Calculated properties

| Compound | Symmetry | System | Theory | Remark | Result |
|---|---|---|---|---|---|
| monoclinic LaTa2NbN6 | P21/c | - | r²SCAN+rVV10 | - | magnetic moment 0.00 μB per atom |
| hexagonal BaSrAu2Si2 | P-6m2 | periodic 1/1 multilayer | r²SCAN+D3(BJ) | - | electronic density of states near the Fermi level (within about 0.4 eV) 0.566 states/eV per atom |
| trigonal KNiIrCl6 | P312 | - | r²SCAN+U+rVV10 | - | shortest Ir–Cl bond length 2.35 Å; shortest Ni–Cl bond length 2.41 Å; shortest K–Cl bond length 3.07 Å |
| Na2CaSnBr6 | R3 | neutral Na vacancy (site 1 of 2), 30-atom cell, from the pure elements | DFT (PBEsol) | - | ΔEf 3.41 eV |
| rhombohedral FeBr3 | R-3 | temperature: 300 K | r²SCAN+U+rVV10 | - | frequency at 50% cumulative lattice thermal conductivity 36 1/cm; frequency at 90% cumulative lattice thermal conductivity 90 1/cm |
| tetragonal AuInGeS4 | I-4 | - | PBEsol+D3 | - | E_form -0.40 eV atom⁻¹ |
| monoclinic PdRhSe4 | P2/m | - | r²SCAN+rVV10 | - | energy of exfoliation 45.9 meV Å⁻²; layer exfoliation energy (ΔE_exf) 182 meV per atom; monolayer DOS at EF 0.79 per eV per atom; monolayer work function 5.76 eV; overall nucleus-to-nucleus thickness of the 2D sheet 2.80 Å |
| C12H6Br4O4S | C2/c | - | r2SCAN meta-GGA | - | band gap Eg neglecting spin-orbit coupling (r2SCAN) 3.31 eV |
| monoclinic YSb15O24 | Pm | - | r2SCAN meta-GGA | - | E_form -1.51 eV atom⁻¹ |
| cubic La2Zr2O7 | Fd-3m | Hf_La center | r²SCAN with HSE06 band edges | further charges may be stable | emission bandwidth at room temperature for hole capture by a center of charge -3 0.54 eV |
| hexagonal Ni2Cu3Al3 | P-62m | - | r2SCAN meta-GGA | - | ρλ product along the least favorable axis 13.0 ×10⁻¹⁶ Ω m² |
| tetragonal Ce2USe4 | I-42d | - | r²SCAN+rVV10 | - | site-resolved magnetic moment (Ce) 1.21 μB; site-resolved magnetic moment (U) 2.77 μB |
| monoclinic Ru5Rh | C2/m | ε_biax = -2.4% in the (001) plane | HSE06 hybrid DFT | - | calculated Eg 0.00 eV |
| MnSi2 | P4/mmm | - | r2SCAN meta-GGA | - | absorption cross section per unit volume of a small sphere in water from 400 to 700 nm 7.5 μm²/μm³; absorption cross section per unit volume of a small sphere in water from 700 to 1350 nm 3.8 μm²/μm³ |
| trigonal CaMnSbO6 | P-31c | - | r2SCAN meta-GGA | - | avg. spin mag. moment per Mn (own + induced) 1.99 μB |
| monoclinic Mg2ZnS3 | Cc | negative charge carriers (e⁻) | r²SCAN + spin-orbit coupling | - | Seebeck coefficient at 900 K and a carrier concentration of 1e+18 cm⁻³ -472 uV/K; Seebeck coefficient at 900 K and a carrier concentration of 1e+19 cm⁻³ -278 uV/K; Seebeck coefficient at 900 K and a carrier concentration of 1e+20 cm⁻³ -126 uV/K |
| monoclinic Tl2Y2PaS6 | C2/m | - | r²SCAN+rVV10 shifted to the HSE06 gap | - | refractive index along c* at a wavelength of 589 nm 2.46; index of refraction for a-polarized light (589 nm) 2.82; refractive index for 589 nm light polarised parallel to the b-axis 2.85 |
| MgAl2Se4(0001) covered by Te(10-10) | - | - | r²SCAN+rVV10 | - | work of separation 0.19 J/m^2; minimum distance across the interface d_min 3.61 Å; interface dipole 0.10 eV |
| orthorhombic RbUIrO6 | Imma | - | r2SCAN meta-GGA | - | E_hull 61 meV per atom; E_coh per atom 5.51 eV atom⁻¹; mass density 6.81 g/cm^3; ΔHf (incl. SOC) -2.177 eV atom⁻¹ |
| orthorhombic Sr4MgSi2N6 | Fddd | negative charge carriers (e⁻) | r²SCAN + spin-orbit coupling | - | Seebeck coefficient at 600 K and a carrier concentration of 1e+18 cm⁻³ -468 uV/K; Seebeck coefficient at 600 K and a carrier concentration of 1e+19 cm⁻³ -275 uV/K; Seebeck coefficient at 600 K and a carrier concentration of 1e+20 cm⁻³ -125 uV/K; Seebeck coefficient at 600 K and a carrier concentration of 1e+21 cm⁻³ -69 uV/K |
| monoclinic TiCoP | P21/m | - | r2SCAN meta-GGA | - | 44 component of the elastic stiffness tensor in Voigt notation 145 GPa; 55 component of the elastic stiffness tensor in Voigt notation 141 GPa; 66 component of the elastic stiffness tensor in Voigt notation 144 GPa; 15 component of the elastic stiffness tensor in Voigt notation -6.2 GPa; 25 component of the elastic stiffness tensor in Voigt notation 1.0 GPa; 35 component of the elastic stiffness tensor in Voigt notation 4.7 GPa |
| SrSn2 | P63mc | - | r2SCAN meta-GGA | - | Sn 5s PDOS per atom integrated over occupied states 1.5; centre of gravity of the occupied Sn 5s states with respect to the Fermi energy -7.96 eV; Sn 5p PDOS per atom integrated over occupied states 3.1; centre of gravity of the occupied Sn 5p states with respect to the Fermi energy -2.98 eV |
| Pb4F4I3Br | I4mm | - | r²SCAN+rVV10 | - | E_form -1.86 eV atom⁻¹ |
| rhombohedral Sn2GeSi | R3m | - | r2SCAN meta-GGA | without spin-orbit coupling | calculated Eg 0.14 eV |
| La3Ir7Zn2 | R-3m | 193Ir Mössbauer spectrum | r2SCAN meta-GGA | - | average isomer shift relative to Ir metal 0.82 mm/s |
| NdBO3(100) covered by WC(11-20) | - | - | r²SCAN+rVV10 | this method failed a lab check: work of separation | work of separation 1.76 J/m^2 |
| SrHf15O31 | P1 | - | r2SCAN meta-GGA | - | mh* at 6° from [1−1−1] 5.6 m_0; mh* at 13° from [1−11] 7.9 m_0; mh* at 6° from [110] 14 m_0 |
| tetragonal SrCo4Al8 | I4/mmm | - | r2SCAN meta-GGA | - | site-resolved magnetic moment (Co) 1.23 μB |
| monoclinic TlCeP2Se6 | P21/c | - | HSE06 hybrid DFT | - | calculated Eg^dir 2.65 eV |
| tetragonal BaNi2As2 (101) surface | - | As termination above Ni | r2SCAN meta-GGA | - | tensile surface stress τ averaged over in-plane directions 1.2 N/m |
| zinc-blende GeSi | F-43m | Co_Ge center | r²SCAN with HSE06 band edges | - | unpaired-electron count n_unp at a net charge of +1 0.00; unpaired-electron count n_unp at a net charge of 0 1; unpaired-electron count n_unp at a net charge of -2 1 |
| monoclinic SrFeSbO5 (011) surface | C2/c | - | r2SCAN meta-GGA | perhaps lowered by a distortion | surface energy 1.28 J/m^2 |